Computed values

Al9Cu2Ba3 [Immm, No. 71] / DFT (r2SCAN) (remark: metallic, and in good metals electrons carry most of the heat) / bulk modulus divided by modulus of rigidity: 1.32 / longitudinal elastic wave velocity (v_l): 5.00 km s⁻¹ / v_t: 3.07 km s⁻¹ / v_m: 3.39 km s⁻¹ / characteristic Debye temperature Θ: 353 K / minimum lattice contribution to the thermal conductivity: 0.76 W/m-K
TmCsS2 [R-3m, No. 166] / r2SCAN+rVV10 / bulk modulus divided by modulus of rigidity: 1.62 / longitudinal elastic wave velocity (v_l): 4.08 km s⁻¹ / v_t: 2.37 km s⁻¹ / v_m: 2.63 km s⁻¹ / characteristic Debye temperature Θ: 259 K / minimum lattice contribution to the thermal conductivity: 0.54 W/m-K
RbC3O3N7 [Pca21] / DFT (r2SCAN) / bulk modulus divided by modulus of rigidity: 2.28 / longitudinal elastic wave velocity (v_l): 3.30 km s⁻¹ / v_t: 1.74 km s⁻¹ / v_m: 1.94 km s⁻¹ / characteristic Debye temperature Θ: 242 K / minimum lattice contribution to the thermal conductivity: 0.66 W/m-K
BiInPt [F-43m, No. 216] / DFT (r2SCAN) (remark: metallic, and in good metals electrons carry most of the heat) / bulk modulus divided by modulus of rigidity: 4.34 / longitudinal elastic wave velocity (v_l): 3.24 km s⁻¹ / v_t: 1.36 km s⁻¹ / v_m: 1.54 km s⁻¹ / characteristic Debye temperature Θ: 159 K / minimum lattice contribution to the thermal conductivity: 0.40 W/m-K
Sc(OH)Br2·5H2O [P-1, No. 2] / r2SCAN+rVV10 / bulk modulus divided by modulus of rigidity: 2.68 / longitudinal elastic wave velocity (v_l): 3.85 km s⁻¹ / v_t: 1.92 km s⁻¹ / v_m: 2.16 km s⁻¹ / characteristic Debye temperature Θ: 287 K / minimum lattice contribution to the thermal conductivity: 0.85 W/m-K
Cu6LaCa2 [P6/mmm, No. 191] / DFT (r2SCAN) (remark: metallic, and in good metals electrons carry most of the heat) / bulk modulus divided by modulus of rigidity: 2.99 / longitudinal elastic wave velocity (v_l): 4.04 km s⁻¹ / v_t: 1.94 km s⁻¹ / v_m: 2.18 km s⁻¹ / characteristic Debye temperature Θ: 240 K / minimum lattice contribution to the thermal conductivity: 0.60 W/m-K
Sr2TiO(PO4)2 [Cc] / DFT (r2SCAN) / bulk modulus divided by modulus of rigidity: 1.87 / longitudinal elastic wave velocity (v_l): 6.60 km s⁻¹ / v_t: 3.68 km s⁻¹ / v_m: 4.10 km s⁻¹ / characteristic Debye temperature Θ: 531 K / minimum lattice contribution to the thermal conductivity: 1.5 W/m-K
NbNiLaBaO6 [P1, No. 1] / r2SCAN+U / bulk modulus divided by modulus of rigidity: 2.13 / longitudinal elastic wave velocity (v_l): 6.08 km s⁻¹ / v_t: 3.27 km s⁻¹ / v_m: 3.65 km s⁻¹ / characteristic Debye temperature Θ: 462 K / minimum lattice contribution to the thermal conductivity: 1.3 W/m-K